{"formula": "IrSbS4", "sg": "C2/m", "xc": "r²SCAN+rVV10", "bulk modulus [GPa]": 44}
{"formula": "Na₃Y₂MnO₆", "sg": "C2/m, No. 12", "xc": "r²SCAN+U", "electron mass (along [101]) [m_e]": 3.6, "electron mass (along b) [m_e]": 4.6, "electron mass (along [10−1]) [m_e]": 5.2}
{"formula": "ZnPtO₂", "sg": "P4₁2₁2, No. 92", "xc": "r2SCAN", "volume [Å³/atom]": 12.2}
{"formula": "Ca2Al2Sn2O9", "sg": "Pbcn", "xc": "r2SCAN", "elastic constant (C11) [GPa]": 215, "elastic constant (C12) [GPa]": 88.7, "elastic constant (C13) [GPa]": 107, "elastic constant (C22) [GPa]": 275, "elastic constant (C23) [GPa]": 80.1, "elastic constant (C33) [GPa]": 171}
{"formula": "LaPt₄ZnAl₂", "sg": "R3̄m, No. 166", "xc": "r2SCAN", "permittivity at 633 nm (ε1)": -13, "permittivity at 633 nm (ε2)": 23}
{"formula": "MnCr2SbO8", "sg": "Cmmm", "xc": "r²SCAN+U", "shear modulus [GPa]": 118, "Young's modulus [GPa]": 303, "Poisson ratio": 0.28, "density [g/cm³]": 5.62, "hydrostatic bulk modulus [GPa]": 228, "universal anisotropy index": 1.8}
{"formula": "RbZn4As3", "sg": "P4/mmm", "xc": "r2SCAN", "remark": "may be too low, without LO-TO splitting", "highest phonon frequency [cm-1]": 237}
{"formula": "ordered FeSe₀.₅S₁.₅", "sg": "Pm, No. 6", "xc": "r2SCAN", "electron density of states mass [m_e]": 2.7, "effective density of conduction states at 300 K [per cm³]": 1.1e+20, "distance to the next conduction band [eV]": 0.03, "hole mass [m_e]": 1.0, "hole density of states mass [m_e]": 1.6, "effective density of valence states at 300 K [per cm³]": 5.1e+19}
{"formula": "La₂CoZnIn", "sg": "P4/mmm, No. 123", "xc": "r2SCAN", "volume [Å³/atom]": 25.6}
{"formula": "KLi₂PS₄", "sg": "I4̄2m, No. 121", "xc": "r2SCAN", "elastic constant (C11) [GPa]": 61.3, "elastic constant (C12) [GPa]": 26.5, "elastic constant (C13) [GPa]": 19.6, "elastic constant (C33) [GPa]": 39.1, "elastic constant (C44) [GPa]": 18.5, "elastic constant (C66) [GPa]": 24.5}
{"formula": "CaCTeO₅", "sg": "Pbca, No. 61", "xc": "r2SCAN", "electrons per atom (filled shells, C 2p)": 1.4, "band centre from the valence band top (filled shells, C 2p) [eV]": -6.02, "electrons per atom (filled shells, Te 5s)": 1.4, "band centre from the valence band top (filled shells, Te 5s) [eV]": -8.01, "electrons per atom (filled shells, Te 5p)": 1.9, "band centre from the valence band top (filled shells, Te 5p) [eV]": -4.03}
{"formula": "2H-MoS2", "sg": "P63/mmc", "xc": "r²SCAN with spin–orbit coupling", "remark": "The undoped crystal's own electrons and holes change the coefficient by 10 μV/K or more up to 10¹⁸ per cm³ at 900 K, and the second set's often at heavier doping and lower temperature too. Those values hang on the gap, and on giving electrons and holes the same relaxation time. r2SCAN usually makes a gap too narrow. HSE06 gives these bands a gap of 1.46 eV", "undoped conductivity over relaxation time (a, 600 K) [×10¹⁸ per Ω m s]": 0.00054, "undoped conductivity over relaxation time (a, 900 K) [×10¹⁸ per Ω m s]": 0.027, "undoped conductivity over relaxation time (c, 600 K) [×10¹⁸ per Ω m s]": 0.00039, "undoped conductivity over relaxation time (c, 900 K) [×10¹⁸ per Ω m s]": 0.019}
{"formula": "NiCN₂", "sg": "P6₃/mmc, No. 194", "xc": "r2SCAN", "formation energy [eV/atom]": 0.04}
{"formula": "Zn₂SiO₅", "sg": "Imm2, No. 44", "case": "electron transport", "xc": "r²SCAN with spin–orbit coupling", "Seebeck coefficient at 600 K (doping 1e+18 per cm³) [μV/K]": -501, "Seebeck coefficient at 600 K (doping 1e+19 per cm³) [μV/K]": -305, "Seebeck coefficient at 600 K (doping 1e+20 per cm³) [μV/K]": -130}
{"formula": "Zn₄OS₃", "sg": "P4̄3m, No. 215", "xc": "HSE06", "computed least direct gap [eV]": 2.29, "computed band gap with spin-orbit coupling [eV]": 2.27}
{"formula": "Sn(IO₃)₄", "sg": "P1̄, No. 2", "case": "point defect Oᵢ", "xc": "r²SCAN+rVV10 with HSE06 band edges", "zero phonon line (electron capture at charge +1) [eV]": 2.47, "relaxation energy (electron capture at charge +1) [eV]": 1.15, "emission peak if radiative (electron capture at charge +1) [eV]": 1.33, "emission width at 300 K (electron capture at charge +1) [eV]": 0.70}